- HfTaSnC (P-3m1): r2SCAN interband ε2 (3 eV) 15, interband ε2 (5 eV) 12
- Sc12Fe6In (Im-3): r2SCAN electrons per atom (filled shells, Sc 3d) 1.9, band centre from the Fermi level (filled shells, Sc 3d) -1.39 eV, electrons per atom (filled shells, Fe 3d) 6.9, band centre from the Fermi level (filled shells, Fe 3d) -2.29 eV, electrons per atom (filled shells, In 5s) 1.3, band centre from the Fermi level (filled shells, In 5s) -5.84 eV
- C10H11N3O2S (Cc): r²SCAN+rVV10 theoretical least direct gap 3.40 eV
- CsH2PO3S (Cm): MS0 (remark: doubtful) hole mass (harmonic mean over directions) 4.986 m_e
- HfTe5 (Cm): r²SCAN+rVV10 and r²SCAN elastic constant (C11) 55.2 GPa, elastic constant (C12) 17.0 GPa, elastic constant (C13) 3.8 GPa, elastic constant (C22) 88.2 GPa, elastic constant (C23) 9.1 GPa, elastic constant (C33) 29.9 GPa
- Nb5S2 (C2/c): r2SCAN interband ε2 (0.5 eV) 85, interband ε2 (0.75 eV) 58, interband ε2 (1 eV) 45, interband ε2 (1.25 eV) 39, interband ε2 (1.5 eV) 34, interband ε2 (2 eV) 28
- Y6C2SeS3 (C2/m): r2SCAN unscreened plasma energy of free electrons 3.39 eV, least unscreened plasma energy over polarisations 2.89 eV, lowest plasmon 1.54 eV, width of clear window above plasmon 0.00 eV, sunlight absorbed by an opaque piece 65 %, daylight through a 10 nm film 61 %
- Ag2ZrTeO6 (R-3): r2SCAN shear modulus 74.2 GPa, Young's modulus 195 GPa, Poisson ratio 0.32, density 7.16 g/cm³, hydrostatic bulk modulus 177 GPa, universal anisotropy index 0.30
- alpha-quartz SiO2 (P3221), nearest-neighbor Al_Si–Li_i pair: HSE06 transition level above valence band (+1/0) 0.28 eV, transition level below conduction band (+1/0) 7.51 eV
- Li4NCl (C2/m), point defect Co_Li (6-fold site), under -1.5% of biaxial strain in the (10-10) plane (on the ordered crystal's own axes), 1 in 16: PBEsol net spin moment of the cell 2 μB, largest spin moment on one atom 1.606 μB
- AgCd2AlTe4 (I-42m), point defect Mn_i: r²SCAN+rVV10, against HSE06's band edges defect's deepest level, from the nearer band edge 0.41 eV
- TiW5 (Cmmm): r2SCAN plasma frequency 5.85 eV, rms Fermi velocity 6.82 ×10⁵ m/s, resistivity times mean free path 10.6 ×10⁻¹⁶ Ω m², lowest plasma frequency 5.35 eV, highest plasma frequency 6.17 eV, resistivity times mean free path along best axis 9.51 ×10⁻¹⁶ Ω m²
- AlGeP (P3m1): SCAN+rVV10 hole mass (harmonic mean over directions) 0.174 m_e
- BaAg6Sn2 (P4/mmm): r2SCAN theoretical band gap 0.0 eV
- Sc3RhIn2 (Cmmm): r2SCAN field gradient Vzz (Rh) -2.72 ×10²¹ V/m², field gradient's asymmetry (Rh) 0.25
- galena (PbS) (Fm-3m), point defect Pd_Pb, 1 in 16: PBEsol substitution energy 2.2 eV
- HfFeRuAl (F-43m): r2SCAN states at the Fermi level 0.18 per eV per atom
- LiSrAmTeO6 (Pc): HSE06 theoretical band gap 3.2 eV
- PbGe3Si14C2 (Pm), -1% biaxial strain in the (100) plane: r2SCAN energy relative to the unstrained cell 2.489 meV/atom, mean in-plane stress, positive in tension -2.080 GPa
- Sr5Ca7 (Pmm2): r2SCAN elastic constant (C44) 12.9 GPa, elastic constant (C55) 11.8 GPa, elastic constant (C66) 3.2 GPa
- CsNa2TaS4(1 0 0) (I-42m), 7.2 Å film: TM theoretical smallest direct gap 2.814 eV
- Tl3Ge2Br2Cl5 (I4/mmm): r²SCAN+rVV10 shifted to the HSE06 gap refractive index at long wavelengths 2.43, electronic permittivity 5.89, refractive index at 589 nm 2.65, birefringence at long wavelengths 0.025, birefringence at 589 nm 0.053, onset of direct absorption at 1 per μm 1.73 eV
- monolayer SnSe2 on AuAl2(111): r²SCAN+rVV10 with HSE06 band edges (remark: the sheet didn't stay whole; this method failed a lab check: a barrier's change between two contacts, against spectra) electron barrier 0.077 eV, hole barrier 1.358 eV
- Cu2Se3S (Pm): r2SCAN elastic constant (C46) 0.9 GPa